DFT (r2SCAN) gives ZrSb (space group P213) a Sb NQCC (absolute value) of 67.2 MHz and a highest Sb NQR frequency of 20.2 MHz. DFT (r2SCAN) predicts that CaCr4C4 (space group I4/m) has a density of 5.06 g/cm^3, a decomposition energy (negative if stable) of 11 meV per atom, a cohesive energy of 5.23 eV atom⁻¹ and a DOS at the Fermi level of 0.35 per eV per atom. DFT (r2SCAN) predicts that Na2Mg2FeH8 (space group Pbam) has an electron effective mass along the c axis of 0.63 m_e, an electron effective mass me* along the a direction of 0.92 m_e and an electron effective mass along the b axis of 8.0 m_e. hybrid DFT (HSE06) gives triclinic Bi4Pb7Te13 (space group P-1) a computed bandgap of 1.0 eV. DFT (r2SCAN) predicts that the Se 3d core level of Sr2SnSe3F2 (space group Pnma) (reference: 2H-NbSe2, in space group 194) has a binding energy EB (E_VBM = 0) of 52.92 eV, a core-level binding energy shift of -0.18 eV, a ΔBE (initial-state contribution) of -1.04 eV and a final-state contribution to the CLS of 0.86 eV. r2SCAN+rVV10 predicts that tetragonal MnTe5Zn4 (space group I-4) has an energy above hull (E_hull) of 13 meV per atom, a cohesive energy of 2.80 eV atom⁻¹, a density of 5.52 g/cm^3 and a formation energy per atom including spin-orbit coupling of -0.519 eV atom⁻¹. r2SCAN with HSE06 band edges gives Sc_Mg in hexagonal rubidium magnesium fluoride (space group P6_3/mmc) (position 2a, x/a = 0, y/b = 0, z/c = 0) (remark: further charges may be stable) a zero-phonon line for hole capture in charge state 0 of 7.47 eV, a Franck–Condon relaxation energy on hole trapping by the 0 charge state of 1.59 eV, an average phonon energy for hole capture in charge state 0 of 56 meV, a lower bound on the electron–phonon coupling strength (Huang–Rhys S) for hole capture at defect charge 0 of 28.5 and an Eem (radiative h⁺ capture, initial charge 0) of 5.88 eV. HSE06 + spin-orbit coupling predicts that holes in BaIn2O4 (space group P21/m) has a Seebeck coefficient S at T = 600 K and doping concentration 1e+19 cm⁻³ of 629 uV/K, a Seebeck coefficient S at T = 600 K and doping concentration 1e+20 cm⁻³ of 431 uV/K and a Seebeck coefficient S at T = 600 K and doping concentration 1e+21 cm⁻³ of 238 uV/K. r2SCAN+rVV10 gives a (11-20) slab of rhombohedral CoNiSn4 (space group R-3m) (thickness t = 8.7 Å) (remark: doubtful) a density of states within about 0.2 eV of the Fermi energy of 0.697 states/eV per atom. DFT (r2SCAN) predicts that hexagonal Ir6Si4Zr (space group P-6m2) has a minimum Ir–Si interatomic distance of 2.35 Å and a minimum Zr–Ir interatomic distance of 3.01 Å. DFT (r2SCAN) gives monoclinic CaMgO7Si2Sr (space group P2_1) a 46 component of the elastic stiffness tensor in Voigt notation of 1.9 GPa. DFT (r2SCAN) predicts that tetragonal Cu5Hg (space group P4/mmm) has a volume of 13 Å³ per atom. r2SCAN + spin-orbit coupling predicts that hexagonal Co3FeY2 (space group P6_3/mmc) has a Co orbital moment for magnetization along the c axis of 0.100 μ_B and a Co orbital moment for magnetization along the a axis of 0.097 μ_B. r2SCAN with HSE06 band edges gives v_O in hexagonal AgCuGa2O4 (space group P-6m2) (Wyckoff site 2g, x = 0, y = 0, z = 0.18, growth conditions minimizing the defect's E_form) (remark: further charges may be stable) a formation energy for EF in the middle of the band gap of 2.79 eV. DFT (r2SCAN) gives orthorhombic Co2Sc2Ti (space group Immm) a 44 component of the elastic stiffness tensor in Voigt notation of 28.9 GPa, a 55 component of the elastic stiffness tensor in Voigt notation of 48.5 GPa and a 66 component of the elastic stiffness tensor in Voigt notation of 37.2 GPa. r2SCAN+rVV10 gives amorphous Al38Hf32Sc16Ta14 oxide (remark: a learned potential made the glass) a harmonic cV at 500 K of 0.470 J/(g K) and a harmonic cV at 600 K of 0.490 J/(g K). r2SCAN + spin-orbit coupling gives holes in SrGeV2O8 (space group C2/c) a Seebeck coefficient S at T = 900 K and doping concentration 1e+18 cm⁻³ of 805 uV/K, a Seebeck coefficient S at T = 900 K and doping concentration 1e+19 cm⁻³ of 607 uV/K, a Seebeck coefficient S at T = 900 K and doping concentration 1e+20 cm⁻³ of 408 uV/K and a Seebeck coefficient S at T = 900 K and doping concentration 1e+21 cm⁻³ of 211 uV/K. DFT (r2SCAN) predicts that Ti2Si5C7 (space group R3m) has a volume of 11 Å³ per atom. HSE06 + spin-orbit coupling gives electrons in monoclinic AlLiP2S6 (space group C2/c) a max. power factor/τ (T = 300 K) of 17 ×10¹⁰ W/(m K² s), a max. power factor/τ (T = 600 K) of 32 ×10¹⁰ W/(m K² s) and a max. power factor/τ (T = 900 K) of 44 ×10¹⁰ W/(m K² s). DFT (r2SCAN) predicts that monoclinic CaO10S3 (space group P2_1/c) has a Fröhlich coupling constant α for electrons of 3.81, an electron polaron binding energy of 236 meV, an electron polaron effective mass of 2.3 m_e, a hole Fröhlich coupling constant of 13.3 and an average energy of the polar longitudinal-optic modes of 59 meV. r2SCAN+U+rVV10 predicts that monoclinic Cl5KMnPb (space group C2/c) has a Weiss temperature of -3.8 K. DFT (r2SCAN) predicts that orthorhombic Pt3Ta (space group Pmmn) has a √⟨u²⟩ per Cartesian component for Ta at 298 K of 0.059 Å and a √⟨u²⟩ per Cartesian component for Pt at 298 K of 0.062 Å. r2SCAN+rVV10 with HSE06 band edges predicts that the Rh(111)/GeO2(100) (rutile type) interface has a Schottky barrier height for electrons of 0.280 eV. r2SCAN+rVV10 predicts that NaSrInI4 (space group Imma) has a volume of 41 Å³ per atom.